* monoclinic C14H18Ag2Cl4N2 (space group C2/m): r2SCAN (remark: doubtful: it includes the strain energy of another functional's geometry) enthalpy of formation -0.19 eV/atom
* EuMgCdAs2 (space group P3m1): r2SCAN enthalpy of formation -0.97 eV/atom
* trigonal sodium silver platinum bromide NaAgPtBr6 (space group P-31c): r2SCAN+rVV10 enthalpy of formation -0.67 eV/atom
* orthorhombic LiSi3As3 (space group Pbam): r2SCAN+rVV10 enthalpy of formation -0.24 eV/atom
* rhombohedral chromium oxide Cr2O3 (space group R-3c): PBE+D3 enthalpy of formation -1.99 eV/atom [measured: formation enthalpy -1139.7 kJ/mol (298 K)]
* Fr3FeH6 (space group Fm-3m): r2SCAN enthalpy of formation -0.12 eV/atom
* orthorhombic barium bismuth cobalt oxide Ba2BiCoO5 (space group Pma2): r2SCAN+U enthalpy of formation -2.07 eV/atom
* IrZn (space group P-6m2), no spin: r2SCAN enthalpy of formation -0.22 eV/atom